Within rev-vdW-DF2, TaSi2C3 in P3m1 is found to have a volume of the unit cell (Z = 1) of 67.43 Å³.